At the Eliashberg theory (on r²SCAN's linear response, with PBEsol's spin-orbit correction) level, Hf2TcIr [Fm-3m] shows a γ (r2SCAN, with SOC correction if any) of 1.44 mJ/(mol K²), a r2SCAN superconducting critical temperature from the anisotropic Eliashberg equations with any spin–orbit coupling (SOC) correction applied of 0.0 K, a λ$_{ep}$ (r2SCAN, with any SOC correction) of 0.08, an isotropic Eliashberg T$_c$ (r2SCAN, SOC-corrected where applicable) of 0.0 K, a λ × mean-squared phonon energy of 35.9 meV² and a r2SCAN logarithmically averaged phonon energy ħω_log, with the spin-orbit coupling correction if any of 18.4 meV. According to r²SCAN with the coupling to phonons, Ti$_3$CuO [Cmcm] has a γ (r2SCAN, with SOC correction if any) of 14.38 mJ/(mol K²). At the r²SCAN with the coupling to phonons level, Mg$_4$BeB$_7$ [P-6m2] (spin-orbit: if heavy) shows a γ (r2SCAN, with SOC correction if any) of 13.91 mJ/(mol K²). At the Eliashberg theory (on r²SCAN's linear response, with PBEsol's spin-orbit correction) level, Pt7Cu [Fm-3m] shows a γ (r2SCAN, with SOC correction if any) of 33.81 mJ/(mol K²), a r2SCAN superconducting critical temperature from the anisotropic Eliashberg equations with any spin–orbit coupling (SOC) correction applied of 0.9 K, a λ$_{ep}$ (r2SCAN, with any SOC correction) of 0.47, an isotropic Eliashberg T$_c$ (r2SCAN, SOC-corrected where applicable) of 0.6 K, a clean-limit London penetration depth (r2SCAN, with any spin-orbit correction) of 39 nm and a ξ$_0$ (clean limit, r2SCAN + any SOC correction) of 604 nm. According to r²SCAN with the coupling to phonons, Nb$_2$GaN [P6$_3$/mmc] (spin-orbit: if heavy) has a γ (r2SCAN, with SOC correction if any) of 3.75 mJ/(mol K²). At the r²SCAN with the coupling to phonons level, Ti3Ga2Al3 [Pmmm] shows a γ (r2SCAN, with SOC correction if any) of 9.95 mJ/(mol K²). According to r²SCAN with the coupling to phonons, Nb4ZnGa9 [Cmmm] (spin-orbit: if heavy) has a γ (r2SCAN, with SOC correction if any) of 20.45 mJ/(mol K²).